Calculated properties

With DFT (r2SCAN), we obtain for Cs3Mo3Se4 [P63/m] a total magnetic moment per formula unit of 0.00 μB.

With DFT (r2SCAN), we obtain for Pa3N4 [I-43d] (remark: the magnetic order is undecided) a total magnetic moment per formula unit of 0.00 μB.

Calculations on LuY2Fe3Co6 [R-3m] with DFT (PBEsol) (remark: another spin order may be lower) yield a total magnetic moment per formula unit of 12.85 μB.

Calculations on TlBa3N3 [P63/m] with DFT (r2SCAN) yield a total magnetic moment per formula unit of 0.00 μB.

With DFT (PBE), we obtain for Ti3Re3Si2P [P-62m] a total magnetic moment per formula unit of 0.00 μB.

With hybrid DFT (HSE06), we obtain for GaAl4As5 [I-4] a total magnetic moment per formula unit of 0.00 μB.

Calculations on Si2O4N [Cm] with DFT (r2SCAN) yield a total magnetic moment per formula unit of 0.00 μB.

Calculations on V3Mn4Si [R-3m] with DFT (PBEsol) yield a total magnetic moment per formula unit of 0.92 μB.

With r2SCAN+rVV10, we obtain for Mg3ZnO4 [I4/mmm] a total magnetic moment per formula unit of 0.00 μB.

Calculations on rhombohedral LaFeO3 with DFT (PBEsol) (remark: other calculations of this phase find no net moment) yield a total magnetic moment per formula unit of 2.92 μB.

Calculations on NaBi2 [Immm] with DFT (PBEsol) yield a total magnetic moment per formula unit of 0.00 μB.

Calculations on Cu2InO4 [I41/a] with r2SCAN+U yield a total magnetic moment per formula unit of 0.00 μB.

With DFT (PBE), we obtain for Fe6PtGe [P4/mmm] (remark: another spin order may be lower) a total magnetic moment per formula unit of 14.79 μB.

Calculations on KXe34F [P-6m2] with rev-vdW-DF2 yield a total magnetic moment per formula unit of 0.00 μB.

Calculations on zincblende BePo [F-43m] with DFT (r2SCAN) yield a total magnetic moment per formula unit of 0.00 μB.

Calculations on TiMn [Pm-3m] with DFT (r2SCAN) yield a total magnetic moment per formula unit of 0.9 μB.